{"formula": "Y2RuZn4", "sg": "P4/nmm", "xc": "r2SCAN", "abs. cross section per particle volume (small sphere in water, 400–700 nm) [μm²/μm³]": 13, "abs. cross section per particle volume (small sphere in water, 700–1350 nm) [μm²/μm³]": 3.6}
{"formula": "TaPdAu", "sg": "Imm2", "xc": "r2SCAN", "abs. cross section per particle volume (small sphere in water, 400–700 nm) [μm²/μm³]": 13, "abs. cross section per particle volume (small sphere in water, 700–1350 nm) [μm²/μm³]": 4.3}
{"formula": "Cu2Au3Zn", "sg": "Cmmm", "xc": "r2SCAN", "abs. cross section per particle volume (small sphere in water, 400–700 nm) [μm²/μm³]": 31, "abs. cross section per particle volume (small sphere in water, 700–1350 nm) [μm²/μm³]": 0.66}
{"formula": "orthorhombic CaCoGa4", "sg": "Pmma, #51", "xc": "r2SCAN", "abs. cross section per particle volume (small sphere in water, 400–700 nm) [μm²/μm³]": 11, "abs. cross section per particle volume (small sphere in water, 700–1350 nm) [μm²/μm³]": 3.3}
{"formula": "orthorhombic Sc3SeS2", "sg": "Immm, #71", "xc": "r2SCAN", "abs. cross section per particle volume (small sphere in water, 400–700 nm) [μm²/μm³]": 49, "abs. cross section per particle volume (small sphere in water, 700–1350 nm) [μm²/μm³]": 5.6}
{"formula": "SrAgIn2", "sg": "Cmcm", "xc": "r2SCAN", "abs. cross section per particle volume (small sphere in water, 400–700 nm) [μm²/μm³]": 15, "abs. cross section per particle volume (small sphere in water, 700–1350 nm) [μm²/μm³]": 5.1}
{"formula": "cubic Pt3Bi2Se2", "sg": "I213, #199", "xc": "r2SCAN", "abs. cross section per particle volume (small sphere in water, 400–700 nm) [μm²/μm³]": 15, "abs. cross section per particle volume (small sphere in water, 700–1350 nm) [μm²/μm³]": 5.6}
{"formula": "Pd3CuAg2", "sg": "P-3m1", "xc": "r2SCAN", "abs. cross section per particle volume (small sphere in water, 400–700 nm) [μm²/μm³]": 20, "abs. cross section per particle volume (small sphere in water, 700–1350 nm) [μm²/μm³]": 5.3}
{"formula": "monoclinic Pd4Au5Bi", "sg": "C2/m, #12", "xc": "r2SCAN", "abs. cross section per particle volume (small sphere in water, 400–700 nm) [μm²/μm³]": 19, "abs. cross section per particle volume (small sphere in water, 700–1350 nm) [μm²/μm³]": 4.2}
{"formula": "orthorhombic Ti4AlN2", "sg": "Cmcm, #63", "xc": "r2SCAN", "abs. cross section per particle volume (small sphere in water, 400–700 nm) [μm²/μm³]": 15, "abs. cross section per particle volume (small sphere in water, 700–1350 nm) [μm²/μm³]": 5.5}
{"formula": "tetragonal LaY4Ag5", "sg": "P4/mmm, #123", "xc": "r2SCAN", "abs. cross section per particle volume (small sphere in water, 400–700 nm) [μm²/μm³]": 31, "abs. cross section per particle volume (small sphere in water, 700–1350 nm) [μm²/μm³]": 7.5}
{"formula": "monoclinic Ba2InSn2", "sg": "C2/m, #12", "xc": "r2SCAN", "abs. cross section per particle volume (small sphere in water, 400–700 nm) [μm²/μm³]": 12, "abs. cross section per particle volume (small sphere in water, 700–1350 nm) [μm²/μm³]": 3.9}
{"formula": "Ba2PdAu3Sb4", "sg": "P-4m2", "xc": "r2SCAN+rVV10", "abs. cross section per particle volume (small sphere in water, 400–700 nm) [μm²/μm³]": 18, "abs. cross section per particle volume (small sphere in water, 700–1350 nm) [μm²/μm³]": 9.1}
{"formula": "cubic HfPtCuZn", "sg": "F-43m, #216", "xc": "r2SCAN", "abs. cross section per particle volume (small sphere in water, 400–700 nm) [μm²/μm³]": 19, "abs. cross section per particle volume (small sphere in water, 700–1350 nm) [μm²/μm³]": 5.3}
{"formula": "monoclinic La3Cu2In3", "sg": "C2/m, #12", "xc": "r2SCAN", "abs. cross section per particle volume (small sphere in water, 400–700 nm) [μm²/μm³]": 20, "abs. cross section per particle volume (small sphere in water, 700–1350 nm) [μm²/μm³]": 5.0}
{"formula": "In2TeCl", "sg": "Pmmn", "xc": "r2SCAN+rVV10", "abs. cross section per particle volume (small sphere in water, 400–700 nm) [μm²/μm³]": 14, "abs. cross section per particle volume (small sphere in water, 700–1350 nm) [μm²/μm³]": 6.4}